With r2SCAN, we obtain for PbAl2S4 in #66 a main component Vzz of the EFG tensor at Pb of 8.39 ×10²¹ V/m², an EFG asymmetry parameter η at the Pb site of 0.58, a main component Vzz of the EFG tensor at Al of -1.28 ×10²¹ V/m², an EFG asymmetry parameter η at the Al site of 0.30, a magnitude of the Al quadrupole coupling constant of 4.53 MHz and a highest Al NQR frequency of 1.34 MHz.

Calculations on Zr2NiAl in #2 with r2SCAN yield a main component Vzz of the EFG tensor at Ni of 4.08 ×10²¹ V/m², an EFG asymmetry parameter η at the Ni site of 0.82, a magnitude of the Ni quadrupole coupling constant of 16.0 MHz, a highest Ni NQR frequency of 8.85 MHz, a main component Vzz of the EFG tensor at Al of -1.58 ×10²¹ V/m² and an EFG asymmetry parameter η at the Al site of 0.04.

Calculations on ZrFeAs in #139 with r2SCAN yield a main component Vzz of the EFG tensor at Zr of -4.37 ×10²¹ V/m², an EFG asymmetry parameter η at the Zr site of 0.00, a magnitude of the Zr quadrupole coupling constant of 18.6 MHz, a highest Zr NQR frequency of 5.58 MHz, a main component Vzz of the EFG tensor at Fe of -2.58 ×10²¹ V/m² and an EFG asymmetry parameter η at the Fe site of 0.21.

Calculations on La2SnTe in R-3m with r2SCAN+rVV10 yield a main component Vzz of the EFG tensor at La of 0.31 ×10²¹ V/m², an EFG asymmetry parameter η at the La site of 0.00, a magnitude of the La quadrupole coupling constant of 1.53 MHz, a highest La NQR frequency of 0.328 MHz, a main component Vzz of the EFG tensor at Sn of 0.67 ×10²¹ V/m² and an EFG asymmetry parameter η at the Sn site of 0.00.

Calculations on Ba2CuZnMn2F14 in #15 with r2SCAN+U yield a main component Vzz of the EFG tensor at Ba of 4.00 ×10²¹ V/m², an EFG asymmetry parameter η at the Ba site of 0.31, a magnitude of the Ba quadrupole coupling constant of 22.8 MHz, a highest Ba NQR frequency of 11.6 MHz, a main component Vzz of the EFG tensor at Cu of -22.1 ×10²¹ V/m² and an EFG asymmetry parameter η at the Cu site of 0.28.

With r2SCAN, we obtain for BaGa2GeO6 in #15 a main component Vzz of the EFG tensor at Ba of -17.2 ×10²¹ V/m², an EFG asymmetry parameter η at the Ba site of 0.81, a magnitude of the Ba quadrupole coupling constant of 98.0 MHz, a highest Ba NQR frequency of 54.0 MHz, a main component Vzz of the EFG tensor at Ga of -7.83 ×10²¹ V/m² and an EFG asymmetry parameter η at the Ga site of 0.98.

Calculations on NbWIr6 in P-6m2 with r2SCAN yield a main component Vzz of the EFG tensor at Nb of -3.43 ×10²¹ V/m², an EFG asymmetry parameter η at the Nb site of 0.00, a magnitude of the Nb quadrupole coupling constant of 26.5 MHz, a highest Nb NQR frequency of 4.42 MHz, a main component Vzz of the EFG tensor at W of -6.05 ×10²¹ V/m² and an EFG asymmetry parameter η at the W site of 0.00.

With r2SCAN, we obtain for HfRh4Zn2Ga in P4/mmm a main component Vzz of the EFG tensor at Hf of 0.75 ×10²¹ V/m², an EFG asymmetry parameter η at the Hf site of 0.00, a magnitude of the Hf quadrupole coupling constant of 61.1 MHz, a highest Hf NQR frequency of 13.1 MHz, a main component Vzz of the EFG tensor at Rh of -2.22 ×10²¹ V/m² and an EFG asymmetry parameter η at the Rh site of 0.10.

With r2SCAN, we obtain for Y3CoIn in #2 a main component Vzz of the EFG tensor at Co of -1.93 ×10²¹ V/m², an EFG asymmetry parameter η at the Co site of 0.68, a magnitude of the Co quadrupole coupling constant of 19.6 MHz, a highest Co NQR frequency of 3.99 MHz, a main component Vzz of the EFG tensor at In of -9.84 ×10²¹ V/m² and an EFG asymmetry parameter η at the In site of 0.79.

Calculations on MgTiPt14 in #123 with r2SCAN yield a main component Vzz of the EFG tensor at Mg of -0.27 ×10²¹ V/m², an EFG asymmetry parameter η at the Mg site of 0.00, a magnitude of the Mg quadrupole coupling constant of 1.30 MHz, a highest Mg NQR frequency of 0.389 MHz, a main component Vzz of the EFG tensor at Ti of -1.60 ×10²¹ V/m² and an EFG asymmetry parameter η at the Ti site of 0.00.

With r2SCAN, we obtain for VNi4Ir in #12 a main component Vzz of the EFG tensor at V of -1.11 ×10²¹ V/m², an EFG asymmetry parameter η at the V site of 0.23, a magnitude of the V quadrupole coupling constant of 1.40 MHz and a highest V NQR frequency of 0.299 MHz.

With r2SCAN, we obtain for Y2RuAl4Ge2 in #139 a main component Vzz of the EFG tensor at Y of -0.01 ×10²¹ V/m², a main component Vzz of the EFG tensor at Al of 3.93 ×10²¹ V/m², an EFG asymmetry parameter η at the Al site of 0.96, a magnitude of the Al quadrupole coupling constant of 13.9 MHz, a highest Al NQR frequency of 3.72 MHz and a main component Vzz of the EFG tensor at Ge of 0.31 ×10²¹ V/m².

With r2SCAN+rVV10, we obtain for C34H28CaN2O8P2 in C2 a main component Vzz of the EFG tensor at N of -8.96 ×10²¹ V/m², an EFG asymmetry parameter η at the N site of 0.27, a magnitude of the N quadrupole coupling constant of 4.43 MHz and a highest N NQR frequency of 3.62 MHz.

With r2SCAN, we obtain for SrCu(SeO3)2 in #15 a main component Vzz of the EFG tensor at Sr of 2.42 ×10²¹ V/m², an EFG asymmetry parameter η at the Sr site of 0.38, a magnitude of the Sr quadrupole coupling constant of 17.9 MHz, a highest Sr NQR frequency of 2.94 MHz, a main component Vzz of the EFG tensor at Cu of -5.99 ×10²¹ V/m² and an EFG asymmetry parameter η at the Cu site of 0.21.

With r2SCAN, we obtain for Ti2Ni5Pt in #55 a main component Vzz of the EFG tensor at Ti of 0.48 ×10²¹ V/m², an EFG asymmetry parameter η at the Ti site of 0.00, a magnitude of the Ti quadrupole coupling constant of 2.86 MHz and a highest Ti NQR frequency of 0.613 MHz.

With r2SCAN, we obtain for Rb2PbHgO4 in #5 a main component Vzz of the EFG tensor at Pb of -47.3 ×10²¹ V/m² and an EFG asymmetry parameter η at the Pb site of 0.13.

With r2SCAN, we obtain for Hf3Pd2CuZn3 in #189 a main component Vzz of the EFG tensor at Zn of -2.78 ×10²¹ V/m², an EFG asymmetry parameter η at the Zn site of 0.45, a magnitude of the Zn quadrupole coupling constant of 8.21 MHz and a highest Zn NQR frequency of 2.37 MHz.

With r2SCAN, we obtain for YIrCu in #74 a main component Vzz of the EFG tensor at Y of -1.33 ×10²¹ V/m², an EFG asymmetry parameter η at the Y site of 0.70, a main component Vzz of the EFG tensor at Cu of -5.49 ×10²¹ V/m², an EFG asymmetry parameter η at the Cu site of 0.66, a magnitude of the Cu quadrupole coupling constant of 29.2 MHz and a highest Cu NQR frequency of 15.6 MHz.

Calculations on Ag7Te3S in Cm with r2SCAN yield a main component Vzz of the EFG tensor at S of -6.65 ×10²¹ V/m², an EFG asymmetry parameter η at the S site of 0.42, a magnitude of the S quadrupole coupling constant of 11.2 MHz and a highest S NQR frequency of 5.74 MHz.

With r2SCAN, we obtain for La3MgIn2 in #123 a main component Vzz of the EFG tensor at Mg of 0.85 ×10²¹ V/m², an EFG asymmetry parameter η at the Mg site of 0.00, a magnitude of the Mg quadrupole coupling constant of 4.08 MHz, a highest Mg NQR frequency of 1.22 MHz, a main component Vzz of the EFG tensor at In of -5.98 ×10²¹ V/m² and an EFG asymmetry parameter η at the In site of 0.00.

Calculations on Ba2InCrTe5 in #36 with r2SCAN+rVV10 yield a main component Vzz of the EFG tensor at In of -8.57 ×10²¹ V/m², an EFG asymmetry parameter η at the In site of 0.95, a magnitude of the In quadrupole coupling constant of 160 MHz, a highest In NQR frequency of 24.6 MHz, a main component Vzz of the EFG tensor at Cr of -0.60 ×10²¹ V/m² and an EFG asymmetry parameter η at the Cr site of 0.72.

With r2SCAN+rVV10, we obtain for C8H16BaN4O9S2 in P-1 a main component Vzz of the EFG tensor at Ba of -4.28 ×10²¹ V/m², an EFG asymmetry parameter η at the Ba site of 0.75, a magnitude of the Ba quadrupole coupling constant of 24.4 MHz and a highest Ba NQR frequency of 13.3 MHz.

Calculations on Ti6Zn5In in #71 with r2SCAN yield a main component Vzz of the EFG tensor at In of -12.6 ×10²¹ V/m², an EFG asymmetry parameter η at the In site of 0.17, a magnitude of the In quadrupole coupling constant of 235 MHz and a highest In NQR frequency of 39.1 MHz.

With r2SCAN+rVV10, we obtain for MnH2S2 in #12 a main component Vzz of the EFG tensor at Mn of -0.56 ×10²¹ V/m², an EFG asymmetry parameter η at the Mn site of 0.91, a magnitude of the Mn quadrupole coupling constant of 4.45 MHz, a highest Mn NQR frequency of 1.19 MHz, a main component Vzz of the EFG tensor at H of 3.23 ×10²¹ V/m² and an EFG asymmetry parameter η at the H site of 0.00.